formula & space group & system & theory & result \\
\hline
Bi2O2S & P-3m1, #164 & - & PBEsol & lowest ω_opt(Γ) (< 0 if imaginary) 69.23 cm⁻¹; average κL at 300 K 2.244 W/mK; lattice thermal conductivity κ⊥ (normal to c) at 300 K 2.198 W/mK; c-axis lattice thermal conductivity at 300 K 2.337 W/mK; average κL at 300 K (isotopically pure) 2.245 W/mK \\
O6ScV2 & Cm, #8 & - & r2SCAN+U and HSE06 & elastic tensor component C44 19.5 GPa; elastic tensor component C55 74.4 GPa; elastic tensor component C66 39.9 GPa; elastic tensor component C15 7.6 GPa; elastic tensor component C25 -33.4 GPa; elastic tensor component C35 -28.8 GPa \\
F3OV & P21/c, #14 & sheet, 2-layer stack & rVV10 & cleaving energy 0.2 J/m2 \\
Cl3La3O6U & P63/m, #176 & temperature: 300 K & r2SCAN & median speed of heat-carrying phonons along the lowest-κ direction 1.5 km s⁻¹; median lifetime of heat-carrying phonons along the direction of lowest thermal conductivity 7.6 ps \\